Computed values

Calculations on TiVO4 in C2/m with r2SCAN+U yield a N_v at 300 K of 3.4e+20 cm⁻³, a valence-band separation E_v1 − E_v2 within the VBM spin channel of 0.03 eV and a separation of the valence-band edges of the two spin channels of 2.05 eV.